According to HSE06, Mn2FeAl3 in P4/mmm, no. 123 has an electronic density of states near the Fermi level (within about 0.2 eV) of 0.288 states/eV per atom, a DOS spin polarization near EF of -28.14 % and a maximum atom-resolved spin moment of 3.499 μ_B.
At the PBEsol level, Mo3Ru2Ni in P-6m2, no. 187 shows an electronic density of states near the Fermi level (within about 0.2 eV) of 0.852 states/eV per atom, a GH of 110.5 GPa, a VRH Young's modulus of 293.4 GPa, a C11 of 421.7 GPa, a C12 of 242.6 GPa and a C13 of 178.8 GPa.
According to LDA, Sc3HfSn2C2 in P3m1 has an electronic density of states near the Fermi level (within about 0.2 eV) of 0.337 states/eV per atom.
At the PBEsol level, TiRuAuSn in I-4m2 shows an electronic density of states near the Fermi level (within about 0.2 eV) of 0.874 states/eV per atom, an average vF of 2.366 10⁵ m/s, a GH of 44.43 GPa, a VRH Young's modulus of 123.2 GPa, a C11 of 213.7 GPa and a C12 of 171.2 GPa.
According to SOGGA, MgIrRhAl in F-43m, no. 216 ((001)-plane biaxial strain: +3%) has an electronic density of states near the Fermi level (within about 0.2 eV) of 0.294 states/eV per atom, an average vF of 8.439 10⁵ m/s, an E_strained − E_unstrained of 25.55 meV atom⁻¹ and a mean in-plane stress σ∥ (positive = tensile) of 9.708 GPa.
At the HSE06 level, the (010) surface plane of TiRu6Al5 in Cmmm, no. 65 (6.3 Å slab) shows an electronic density of states near the Fermi level (within about 0.2 eV) of 0.426 states/eV per atom.
At the HISS+SOC level, InSbTe4 in C2/m, no. 12 shows an electronic density of states near the Fermi level (within about 0.2 eV) of 0.463 states/eV per atom.
According to HSE06, YAg in Cmcm has an electronic density of states near the Fermi level (within about 0.2 eV) of 0.640 states/eV per atom, an average vF of 3.725 10⁵ m/s, a GH of 15.01 GPa, a VRH Young's modulus of 41.62 GPa, a ν_VRH of 0.387 and a longitudinal sound velocity vl (polycrystalline) of 3.523 km s⁻¹.